{"formula": "F5FeMn", "sg": "C2/c, #15", "xc": "derived from displacements and Berry phases for the dielectric response (r2SCAN+U)", "lowest polar vibration [cm⁻¹]": 68}
{"formula": "CuO3Sr2", "sg": "Immm, #71", "xc": "derived from displacements and Berry phases for the dielectric response (r2SCAN+U)", "lowest polar vibration [cm⁻¹]": 160}